TiCo2P2 (titanium cobalt phosphide) (I4/mmm, No. 139) by optPBE-vdW => unit cell volume (10 atoms) 123.1 Å³
Al2As3GaInP (Amm2, No. 38) by GFN1-xTB (tight binding) => volume of the unit cell 367.4 Å³, number of formula units Z 2, volume per atom 22.96 Å³
GdY2MoB7 (Cmcm) by PBE+U => cell volume (44 atoms) 531.1 Å³
Sc-Cu-Ga-Sn compound Sc6Cu2Ga3Sn (I4mm, No. 107) by r²SCAN => volume of the conventional unit cell (24 atoms) 451.0 Å³
MgZnSe2 (magnesium zinc selenide) (Cm, No. 8) by MACE-MPA-0 (machine-learned potential) => unit-cell volume 407.0 Å³, number of formula units Z 4
Sr3Cu2Sc2O5S2 (I4/mmm) by AM05 => cell volume 421.1 Å³, number of atoms in the cell 28
CdGeTe2 (Pnma, No. 62) by r2SCAN+rVV10 => cell volume 521.9 Å³, number of formula units Z 4
CsZnP (cesium zinc phosphide) (P63/mmc, No. 194) by PET-OMAD-S (machine-learned potential) => conventional cell volume (6 atoms) 164.2 Å³
Sc-Hf-Ir-Co compound ScHfIrCo (F-43m, No. 216) by PBEsol => unit-cell volume 253.0 Å³, number of formula units Z 4
PrNi2P2 (I4/mmm) by r²SCAN => volume of the unit cell (Z = 2) 150.3 Å³
Cd4SnS2Se3 (R-3m) by PET-OMat-S (machine-learned potential) => volume of the unit cell (hexagonal axes) 700.6 Å³, number of formula units Z 3
GeMoSi3W (Amm2, No. 38) by HSEsol => unit cell volume (12 atoms) 161.7 Å³
AlIn4P3Sb2 (Cm, No. 8) by PET-OMat-S (machine-learned potential) => volume of the unit cell (20 atoms) 573.8 Å³, volume per atom 28.69 Å³
In2O3 (indium oxide) (C2/m, No. 12) by PET-MAD-S 1.6 (machine-learned potential) => cell volume (Z = 6) 367.1 Å³
Se2Te4V3 (P-6m2, No. 187) by rVV10 => cell volume V (9 atoms) 228.3 Å³, volume per atom 25.36 Å³
CsHg2I5 (cesium mercury iodide) (P321, No. 150) by r2SCAN+rVV10 => volume of the unit cell (8 atoms) 341.6 Å³, volume per atom 42.70 Å³
MgSnN2 (P3m1) by r²SCAN => volume of the unit cell 56.13 Å³, number of atoms in the cell 4
Al4AsSb3 (I-42m, No. 121) by r2SCAN+rVV10 => volume of the conventional unit cell 439.0 Å³, number of formula units Z 2
Y-Ir-Pb compound Y5Ir2Pb (I4/mcm, No. 140) by r²SCAN => cell volume V (Z = 4) 825.6 Å³, volume per atom 25.80 Å³
C2Mg3N7Ti6 (I41/a, No. 88) by r²SCAN => cell volume V 1416 Å³, number of atoms in the cell 144
ClSTa (R3m, No. 160) by r2SCAN+rVV10 => conventional cell volume (hexagonal axes, Z = 3) 172.6 Å³
gunningite (ZnSO4·H2O) by r²SCAN => volume of the conventional unit cell (36 atoms) 354.2 Å³
Bi2ClErO4 (P4/mmm, No. 123) by r²SCAN => cell volume 132.0 Å³, number of atoms in the cell 8, volume per atom 16.50 Å³
MgRu2Si2 (magnesium ruthenium silicide) (P4/mbm, No. 127) by r²SCAN => volume of the unit cell (Z = 2) 137.5 Å³, volume per atom 13.75 Å³